Computed values

According to r2SCAN+U shifted to the HSE06 gap, Ag2CoGaF7 weberite has a direct-transition absorption onset at α = 1 × 10⁴ cm⁻¹ of 4.11 eV, a calculated onset–gap separation (E_onset − E_gap) of 1.21 eV, a direct-transition absorption onset at α = 10 × 10⁴ cm⁻¹ of 6.47 eV, a direct optical absorption coefficient α at λ = 589 nm of 0.00 per μm and a photovoltaic efficiency limit of a 0.5 μm film from direct optical transitions of 0.5 %.
According to r2SCAN shifted to the HSE06 gap, Pb2Ti4O9F2 (C2/m, No. 12) has a direct-transition absorption onset at α = 1 × 10⁴ cm⁻¹ of 4.34 eV, a calculated onset–gap separation (E_onset − E_gap) of 0.60 eV, a direct-transition absorption onset at α = 10 × 10⁴ cm⁻¹ of 4.67 eV, a direct optical absorption coefficient α at λ = 589 nm of 0.00 per μm and a photovoltaic efficiency limit of a 0.5 μm film from direct optical transitions of 0.0 %.
At the r2SCAN+rVV10 shifted to the HSE06 gap level, K2NaLaBr6 (P21/c) shows a direct-transition absorption onset at α = 1 × 10⁴ cm⁻¹ of 5.85 eV, a calculated onset–gap separation (E_onset − E_gap) of 0.08 eV, a direct-transition absorption onset at α = 10 × 10⁴ cm⁻¹ of 5.93 eV, a direct optical absorption coefficient α at λ = 589 nm of 0.00 per μm and a photovoltaic efficiency limit of a 0.5 μm film from direct optical transitions of 0.0 %.
According to r2SCAN+rVV10 shifted to the HSE06 gap, CsLiTl2Cl8 (R32) has a direct-transition absorption onset at α = 1 × 10⁴ cm⁻¹ of 3.61 eV, a calculated onset–gap separation (E_onset − E_gap) of 0.11 eV, a direct-transition absorption onset at α = 10 × 10⁴ cm⁻¹ of 3.87 eV, a direct optical absorption coefficient α at λ = 589 nm of 0.00 per μm and a photovoltaic efficiency limit of a 0.5 μm film from direct optical transitions of 0.9 %.
According to r2SCAN shifted to the HSE06 gap, CaAg2F4 (Cmmm, No. 65) has a direct-transition absorption onset at α = 1 × 10⁴ cm⁻¹ of 4.27 eV, a calculated onset–gap separation (E_onset − E_gap) of 1.39 eV, a direct-transition absorption onset at α = 10 × 10⁴ cm⁻¹ of 4.94 eV, a direct optical absorption coefficient α at λ = 589 nm of 0.00 per μm and a photovoltaic efficiency limit of a 0.5 μm film from direct optical transitions of 0.1 %.
According to r2SCAN shifted to the HSE06 gap, Na2LiPaS4 (P2/m) has a direct-transition absorption onset at α = 1 × 10⁴ cm⁻¹ of 2.98 eV, a calculated onset–gap separation (E_onset − E_gap) of 0.20 eV, a direct-transition absorption onset at α = 10 × 10⁴ cm⁻¹ of 3.15 eV, a direct optical absorption coefficient α at λ = 589 nm of 0.00 per μm and a photovoltaic efficiency limit of a 0.5 μm film from direct optical transitions of 5.1 %.
At the r2SCAN+U shifted to the HSE06 gap level, Rb2NaTiF6 (Immm, No. 71) shows a direct-transition absorption onset at α = 1 × 10⁴ cm⁻¹ of 8.00 eV, a calculated onset–gap separation (E_onset − E_gap) of 4.75 eV, a direct-transition absorption onset at α = 10 × 10⁴ cm⁻¹ of 8.21 eV, a direct optical absorption coefficient α at λ = 589 nm of 0.00 per μm and a photovoltaic efficiency limit of a 0.5 μm film from direct optical transitions of 0.2 %.
At the r2SCAN+U shifted to the HSE06 gap level, GeVF5 (C2/c) shows a direct-transition absorption onset at α = 1 × 10⁴ cm⁻¹ of 3.55 eV, a calculated onset–gap separation (E_onset − E_gap) of 0.47 eV, a direct-transition absorption onset at α = 10 × 10⁴ cm⁻¹ of 6.48 eV, a direct optical absorption coefficient α at λ = 589 nm of 0.00 per μm and a photovoltaic efficiency limit of a 0.5 μm film from direct optical transitions of 1.5 %.